## VMo2Si2C5 (No. 156)
SevenNet-l3i5 (machine-learned potential) results
cell volume: 115.2 Å³
number of formula units Z: 1

## In2Ga2Se3Te (No. 6)
vdW-DF results
cell volume (16 atoms): 528.3 Å³
volume per atom: 33.02 Å³

## InTe (No. 160)
PBE+D3(BJ) results
cell volume (hexagonal axes, Z = 6): 422.2 Å³

## AuInSn (No. 46)
PET-OMat-S (machine-learned potential) results
cell volume: 285.3 Å³
number of formula units Z: 4